First-principles data

orthorhombic Ba3SnP4 in Pnma by r2SCAN+rVV10 -> C44 22.3 GPa, C55 17.9 GPa, C66 27.8 GPa
tetragonal RbBa4Sb3O in I4/mcm by r2SCAN+rVV10 and r2SCAN -> average longitudinal optical (LO) phonon energy 19 meV
Ti2V2Si2C in Cm, at 9 GPa by PBEsol -> calculated VBM–CBM gap 0.00 eV
monoclinic Ag2Mg2CdTe4 (1 1 -1) surface in C2/m by r2SCAN+rVV10 -> γ_surf 0.44 J m⁻²
monoclinic K3DyY2S6 in C2/m by r2SCAN+rVV10 shifted to the HSE06 gap (remark: 4f levels left out) -> photon energy hν at the 1 per micron onset of direct absorption 3.98 eV, calculated absorption edge offset above E_g 0.72 eV, photon energy hν at the 10 per micron onset of direct absorption 4.05 eV, α_dir(589 nm) 0.00 per μm, η_max of an ideal 0.5 μm thick solar cell (direct transitions only) 0.0 %
monoclinic Na3Ca2TcO6 in C2/m by r2SCAN -> effective electron mass at 15° to the c direction 12 m_0, electron effective mass perpendicular to that direction 26 m_0
monoclinic CaHf(PO4)2 in C2/m by an estimate of Ce³⁺'s light (r2SCAN+U ΔSCF and a learned potential's force constants, scaled to measurement) -> estimated Ce³⁺ 5d–4f photoluminescence (PL) energy 3.96 eV
hexagonal CeCo3B2 in P6/mmm, +1% biaxial strain parallel to (0001) by GAM -> density of states within about 0.2 eV of the Fermi energy 0.777 states/eV per atom, energy relative to the unstrained structure 2.053 meV per atom, mean biaxial stress (tension positive) 3.043 GPa